Crystal & Space group & Functional & Result \\
\hline
Rb2SiAs2 & Ibam & r2SCAN meta-GGA & volume of the conventional unit cell (20 atoms) 649.6 Å³; volume per atom 32.48 Å³ \\
SrW₂O₆ & C2/m, no. 12 & r2SCAN-L & volume of the conventional unit cell (18 atoms) 254.5 Å³; volume per atom 14.14 Å³ \\
Zn5Te4Se & I-4 & r2SCAN+rVV10 & volume of the conventional unit cell 537.8 Å³; number of formula units Z 2 \\
Sc2PtAl4Ge2 & I4/mmm & r2SCAN meta-GGA & volume of the conventional unit cell (18 atoms) 321.8 Å³ \\
AgPaTe₃ & Cm, no. 8 & r2SCAN+rVV10 & volume of the conventional unit cell (20 atoms) 615.8 Å³; volume per atom 30.79 Å³ \\
Fe₂WGe & Fm3̄m, no. 225 & GGA-PBE & volume of the conventional unit cell 203.8 Å³; number of formula units Z 4 \\
WGe₂ & Pnma, no. 62 & r2SCAN meta-GGA & volume of the conventional unit cell (12 atoms) 188.8 Å³; volume per atom 15.74 Å³ \\
Cu₂SSe & P3m1, no. 156 & DFT-LDA & volume of the conventional unit cell 206.6 Å³; number of formula units Z 3; volume per atom 17.22 Å³ \\